SevenNet-l3i5 (machine-learned potential) run on tetragonal intermetallic Zn2Sc2Zr [I4/mmm, no. 139] finished: lowest optical phonon at the zone centre (negative if imaginary) = 81.53 cm⁻¹
r²SCAN run on cubic intermetallic Hf3Au [Pm-3n, no. 223] finished: absorption of a small sphere in water (400 to 700 nm) = 16 μm²/μm³, absorption of a small sphere in water (700 to 1350 nm) = 3.6 μm²/μm³
r²SCAN run on orthorhombic intermetallic Sr2Cu3Au [Fmmm, no. 69] finished: width of hyperbolic range = 0.00 eV, mean interband ε2 from 800 to 2500 nm = 19
HSE06 + SOC run on orthorhombic silver bismuth zinc oxide (AgBiZnO4) [Imma, no. 74], conduction electrons finished: Seebeck coefficient at 900 K (doping 1e+18 per cm³) = -188 μV/K, Seebeck coefficient at 900 K (doping 1e+19 per cm³) = -184 μV/K, Seebeck coefficient at 900 K (doping 1e+20 per cm³) = -117 μV/K
r2SCAN shifted to the HSE06 gap run on Li2CuPdCl6 [P1] finished: refractive index at long wavelengths = 2.10, electronic permittivity = 4.39, refractive index at 589 nm = 2.66, birefringence at long wavelengths = 0.288, birefringence at 589 nm = 0.975, onset of direct absorption at 1 per μm = 2.10 eV
RS-DDH run on trigonal rubidium silver telluride (RbAg3Te2) [P-3m1, no. 164], +1.6% equibiaxial strain in (0001), other strain components zero finished: theoretical smallest direct gap = 3.264 eV
r2SCAN+rVV10 run on triclinic BaSb2Cl12 [P1, no. 1] finished: formation energy = -1.33 eV/atom
r²SCAN run on tetragonal intermetallic TiTaCoAl5 [P4/mmm, no. 123], using the TiTaNbAl5 cell parameters finished: theoretical band gap = 0.00 eV
r²SCAN run on hexagonal intermetallic Y3FeGa3Sn2 [P-62m, no. 189] finished: largest spin moment within a sphere = 2.18 μB
r2SCAN+rVV10 shifted to the HSE06 gap run on triclinic rubidium plutonium tin bromide (RbPuSnBr6) [P1, no. 1] finished: refractive index at long wavelengths = 1.89, electronic permittivity = 3.57, refractive index at 589 nm = 1.93, birefringence at long wavelengths = 0.087, birefringence at 589 nm = 0.098, Abbe number = 30
SevenNet-l3i5 (machine-learned potential) run on monoclinic intermetallic FeCo2Ni [P2/m, no. 10] (remark: without LO-TO splitting) finished: highest zone-center phonon = 281 cm-1
AM05 run on monoclinic ordered SnPbS1.5Se0.5 [Cm, no. 8] finished: formation energy = -0.45 eV/atom
r²SCAN run on orthorhombic intermetallic NbGa2 [Pnma, no. 62] finished: mean Bader charge (Nb) = 0.75 e, mean Bader charge (Ga) = -0.37 e
r2SCAN+U run on triclinic magnesium vanadium oxide (MgV6O15) [P1, no. 1] finished: states at the Fermi level per eV per atom of its element (V 3d) = 0.13, states at the Fermi level per eV per atom of its element (O 2p) = 0.014
r2SCAN with the coupling to phonons run on orthorhombic holmium yttrium ruthenium boride (HoYRu2B4) [Pmc2_1, no. 26] finished: Sommerfeld coefficient γ in r2SCAN = 27.97 mJ/(mol K²)
rVV10 run on orthorhombic intermetallic RuRhAl12 [Amm2, no. 38] finished: density of states within about 0.4 eV of the Fermi level = 0.331 states/eV per atom